Calculated properties

formula & symmetry & functional & result \\
\hline
V5Cr4Ni & No. 123 & r²SCAN & cell volume V 121.2 Å³; number of atoms in the cell 10; volume per atom 12.12 Å³ \\
Mg4HgO5 & No. 87 & PBEsol & cell volume V 210.3 Å³; number of formula units Z 2 \\